r2SCAN run on zinc lead sulfide ZnPb4S5 (R-3m, #166) finished: unit cell volume (hexagonal axes, Z = 3) = 730.4 Å³
r2SCAN run on zirconium ruthenium telluride ZrRuTe2 (Pmna, #53) finished: cell volume V (Z = 4) = 421.4 Å³, volume per atom = 26.34 Å³
r2SCAN+U run on magnesium manganese molybdenum oxide Mg8MnMo15O32 (P-1, #2) finished: unit cell volume (Z = 1) = 673.7 Å³
r2SCAN+rVV10 run on NaBaYCl6 (P-31c) finished: unit cell volume = 547.7 Å³, number of atoms in the cell = 18
r2SCAN+U run on thallium nickel palladium fluoride TlNiPdF5 (Imma, #74) finished: unit cell volume = 480.6 Å³, number of formula units Z = 4, volume per atom = 15.02 Å³
r2SCAN run on Be4BO4N (R3m, #160) finished: unit cell volume (hexagonal axes) = 198.9 Å³, number of formula units Z = 3, volume per atom = 6.630 Å³
HSEsol run on ordered Cd0.8Zn0.2S0.6Se0.4 (R3m, #160) finished: volume of the unit cell (hexagonal axes) = 743.0 Å³, number of atoms in the cell = 30
PBE run on HfSe2 (P42/nmc) finished: cell volume (Z = 2) = 144.5 Å³